Task: estimate the DFT-r2SCAN result for MgIrAuZn (Pmmm, no. 47).
Answer: volume per atom 15.0 A^3/atom

Task: estimate the r²SCAN+rVV10 result for the (107) surface of BaSr3Bi2O (I4mm) (ending in Bi over Ba, Sr, O (out of SrO) and Sr and, on the other side, ending in Bi over Sr (out of SrO) and Sr).
Answer: mean surface energy γ 0.78 J m-2 and mean surface stress (fxx + fyy)/2 (tension positive) 0.3 N/m

Task: estimate the DFT-r2SCAN result for W2Si (I4/mcm).
Answer: shear modulus 145 GPa and Young's modulus 375 GPa

Task: estimate the DFT-r2SCAN result for L12 TaRh3 (Pm-3m, no. 221).
Answer: theoretical electronic band gap 0.00 eV

Q: What does DFT-r2SCAN give for 3R-calcium digermanide?
A: The a-axis resistivity at 300 K is 66 μΩ-cm and the resistivity ρc at T = 300 K is 36 μΩ-cm.

Q: What does DFT-PBEsol give for HfMo3N4 (Pm-3m, no. 221) (remark: doubtful: two programs disagree under PBEsol)?
A: The heat of formation is -0.64 eV atom⁻¹.

Q: What does DFT-r2SCAN give for cubic SrRuO3 (Pm-3m)?
A: The heat of formation is -2.02 eV atom⁻¹.

Q: What does HSEsol give for MnTiF6 (P-1) (remark: doubtful)?
A: The me* is 3.51 m₀.